CoSi (cobalt monosilicide) (Pnma, orthorhombic)
functional: DFT (PBEsol)
unit cell volume (Z = 4): 90.06 Å³